DFT results

Calculations on Ca2TiO4 in I4/mmm with rigid-ion Morse (force field) yield a unit-cell volume (14 atoms) of 174.0 Å³ and a volume per atom of 12.43 Å³.

With r2SCAN+D3(BJ)-ATM, we obtain for Ag2ZnSnTe4 in I-42m a cell volume V (16 atoms) of 507.4 Å³.

With GGA-PBE, we obtain for gamma-germanium(IV) nitride in Fd3̄m a volume of the unit cell (Z = 8) of 574.3 Å³.

Calculations on cubic Cd₃Nd in Fm3̄m with GGA-PBEsol (remark: not the ground state) yield a volume of the unit cell of 369.8 Å³ and a number of formula units Z of 4.

Calculations on tetragonal FeNb₂ in I4/mmm with DFT-LDA yield a unit-cell volume (6 atoms) of 88.48 Å³.

Calculations on orthorhombic BaCo₂Si in Pmmn with r2SCAN meta-GGA yield a unit cell volume (8 atoms) of 166.7 Å³.

Calculations on rhombohedral Al₂CaO₆Zr in R32 with MACE-MPA-0+D3(BJ) (machine-learned potential) yield a unit-cell volume (hexagonal axes, Z = 3) of 296.8 Å³.

Calculations on tetragonal AgBiCrMoO₈ in I4̄ with rVV10+U yield a unit cell volume (24 atoms) of 321.4 Å³ and a volume per atom of 13.39 Å³.

Calculations on rhombohedral NaS₂Sc in R3̄m with r2SCAN+rVV10 yield a unit-cell volume (hexagonal axes, 12 atoms) of 237.9 Å³.

Calculations on tetragonal C₃Ta₂Zr in I4/mmm with r2SCAN meta-GGA yield a unit cell volume of 140.1 Å³ and a number of atoms in the cell of 12.

Calculations on rhombohedral AlAuI₄ in R3̄m with PBE+D3(BJ) yield a volume of the conventional unit cell (hexagonal axes) of 558.0 Å³, a number of formula units Z of 3 and a volume per atom of 31.00 Å³.

Calculations on Mg2MnH7 in P-42m with r2SCAN meta-GGA yield a conventional cell volume (Z = 2) of 147.0 Å³ and a volume per atom of 7.350 Å³.